r2SCAN gives the N_O-Si_Ga complex in ZnGaInO4 (No. 10) (chemically ordered alloy) a lowest obtained energy ΔE_min at 3.94 Å defect spacing and charge 0, measured from the closest-pair configuration of 0.14 eV, a lowest obtained energy ΔE_min at 4.09 Å defect spacing and charge 0, measured from the closest-pair configuration of 0.19 eV and a lowest obtained energy ΔE_min at 5.03 Å defect spacing and charge 0, measured from the closest-pair configuration of 0.38 eV. r2SCAN gives Ga on Si's site next to N on Si's site in diamond cubic Si (Fd-3m) a lowest obtained energy ΔE_min at 3.85 Å defect spacing and charge 0, measured from the closest-pair configuration of 0.84 eV, a lowest obtained energy ΔE_min at 4.52 Å defect spacing and charge 0, measured from the closest-pair configuration of 1.02 eV and a lowest obtained energy ΔE_min at 5.45 Å defect spacing and charge 0, measured from the closest-pair configuration of 1.02 eV.